Task: estimate the r2SCAN result for the barium palladium oxide Ba₂PdO₄ (Cmmm).
Answer: unit-cell volume (Z = 2) 272.0 Å³ and volume per atom 19.43 Å³